DFT results

According to r2SCAN+rVV10, SrSe2 (I4/mcm) has a mean phonon frequency (Sr) of 115 cm-1 and a mean phonon frequency (Se) of 131 cm-1.

According to DFT-HSE06, cubic Ba₃Ta₄O₁₂ (Im3̄m, #229) has a calculated band gap of 0.00 eV.

At the DFT-HSE06 level, Co2S3 (P-31c) shows a calculated band gap of 0.00 eV.

At the DFT-HSE06 level, cubic Cu₇Ge (Fm3̄m, #225) shows a lowest optical phonon at the zone centre (negative if imaginary) of 94.66 cm⁻¹.

At the r2SCAN + SOC level, electrons as charge carriers in rhombohedral ZnPdF₆ (R3̄, #148) shows a highest power factor over relaxation time (300 K) of 24 ×10¹⁰ W/(m K² s), a highest power factor over relaxation time (600 K) of 35 ×10¹⁰ W/(m K² s) and a highest power factor over relaxation time (900 K) of 37 ×10¹⁰ W/(m K² s).

According to DFT-r2SCAN, a neutral oxygen vacancy in tetragonal Ba₂IrO₄ (P4/mmm, #123) (28-atom cell, from the pure elements) (remark: not the ground state; doubtful) has a formation energy of 3.85 eV.

At the DFT-r2SCAN level, cubic Ba₂LaSbO₆ (Fm3̄m, #225) shows a bulk modulus of 131 GPa.

At the SCAN level, trigonal Fr₂MgZnI₆ (P3̄m1, #164) shows a volume of 41.4 Å³/atom.